Computed values

[r2SCAN] TiNi4Ir intermetallic in No. 12: Ti 3d contribution to N(E_F) in states per eV per Ti atom = 0.45, Ni 3d contribution to N(E_F) in states per eV per Ni atom = 0.73, Ir 5d contribution to N(E_F) in states per eV per Ir atom = 1.10
[TM] Cs2Mn3Se4 in Ibam (remark: not the ground state): largest single-site spin moment (m_max) = 4.359 μ_B